Simulation summary

compound & space group & functional & remark & result \\
\hline
monoclinic Ca$_4$MnO$_5$ & C2/m, monoclinic & r²SCAN+U & - & FM stabilisation energy with both spin configurations on a common structure -3.2 meV per magnetic atom; shift in FM stabilisation energy relative to antiparallel order for each 1% of volume expansion 0.21 meV per magnetic atom; (V_↑↑ − V_↑↓)/V_↑↓ 0.02 %; FM/AFM ratio of local magnetic moment magnitudes 1.00 \\
K2UTiO6 & Fm-3m & r2SCAN meta-GGA & without LO-TO splitting & highest phonon wavenumber at q = 0 (without LO–TO splitting) 822 cm⁻¹ \\
monoclinic Li$_2$PdO$_3$ & C2/m, monoclinic & r2SCAN meta-GGA & - & bulk modulus B 117 GPa \\
rhombohedral Na$_2$Zn(CO$_3$)$_2$ & R-3, rhombohedral & r2SCAN meta-GGA & - & average volume per atom 10.4 Å3/atom \\